Computed values

Q: What does r2SCAN give for GaNb₆Ta (Pm3̄)?
A: The Bader volume averaged over Ta sites is 19.7 Å³, the Bader volume averaged over Nb sites is 17.3 Å³ and the Bader volume averaged over Ga sites is 18.9 Å³.

Q: What does HSE06 give for V₄Eu₃CaO₁₂ (Pm)?
A: The calculated bandgap energy is 0.00 eV.

Task: estimate the HSE06 result for a missing indium atom complexed with sulfur substituting for phosphorus (V_In–S_P) in InP (remark: S_P–v_In can rearrange into a lower defect; shallow levels aren't counted).
Answer: most negative thermodynamically stable charge state -2 e

Task: estimate the r2SCAN result for CuSc₃Si₂ (Pnma).
Answer: Vzz at the Cu nucleus 3.57 ×10²¹ V/m², ηQ(Cu) 0.24, Cu quadrupolar coupling constant CQ (absolute value) 19.0 MHz and max. NQR freq. (Cu) 9.60 MHz

Q: What does r2SCAN give for MgKAsO₄ (P6₃)?
A: The magnetic moment is 0.00 μB per atom.

Task: estimate the PET-OMat-S (machine-learned potential) result for AuPtSr₂ (P4/mmm).
Answer: isotropic shear modulus μ (Hill approximation) 21.06 GPa, Hill-averaged Young's modulus 54.73 GPa, elastic stiffness constant C11 76.67 GPa, elastic stiffness constant C12 31.47 GPa, elastic stiffness constant C13 29.77 GPa and elastic stiffness constant C33 74.10 GPa

Task: estimate the HSE06 result for NbKO₂ (P6₃/mmc).
Answer: calculated bandgap energy 1.81 eV

Task: estimate the r2SCAN result for Ga₅In₂AlAs₇Sb (Pm).
Answer: ΔE_mix vs. Pm In₃Ga₅As₇Sb and Pm Al₃Ga₅As₇Sb 8.448 meV/atom

Q: What does r2SCAN+rVV10 give for LaTe2S (Cmcm)?
A: The volume-normalized absorption cross section of a small nanosphere in water (400–700 nm) is 33 μm²/μm³ and the volume-normalized absorption cross section of a small nanosphere in water (700–1350 nm) is 1.1 μm²/μm³.

Q: What does r2SCAN+rVV10 give for Pr7SiBr12 (R-3)?
A: The enthalpy of formation is -1.89 eV per atom.

Task: estimate the r2SCAN result for CaFeIrGe2 (I-4m2).
Answer: magnitude of ms(Fe) with SOC 2.66 μ_B

Q: What does r2SCAN give for paraelectric Sn₂P₂S₆?
A: The energy above the hull (EAH) is 7 meV/atom, the cohesive energy is 3.51 eV per atom, the density ρ is 3.39 g/cm^3 and the formation energy with SOC is -0.403 eV per atom.
In experiments on Sn2P2S6 (monoclinic, Pc), the density is 3.574 g/cm³ (single crystal, calculated from X-ray cell).

Q: What does r2SCAN give for Ga₂Ir₃Mn (Immm)?
A: The modulus of rigidity is 101 GPa and the tensile modulus is 265 GPa.

Task: estimate the r2SCAN result for CuRh₂Si (Fm3̄m).
Answer: elastic constant C11 347 GPa, elastic constant C12 198 GPa and elastic constant C44 96.5 GPa

Q: What does r2SCAN give for AlCuTeSe (I2₁2₁2₁)?
A: The percentage change in lattice constant a for a volume change of 1% is 0.37, the percentage b-axis strain at 1% volumetric strain is 0.32 and the Δc/c0 in percent at a ΔV/V0 of 1% is 0.31.

Q: What does PBEsol give for BaCaAu2P2 (P-3m1)?
A: The min. optical phonon freq. at Γ (imag. as negative) is 59.17 cm^-1.